{"compound": "orthorhombic CaMoO3", "method": "r²SCAN", "total spin moment [μB/formula unit]": 0.00}